{"formula": "MgMoPt2", "sg": "No. 123", "xc": "r²SCAN", "interband imaginary permittivity ε″ at 3 eV": 18, "interband imaginary permittivity ε″ at 5 eV": 11}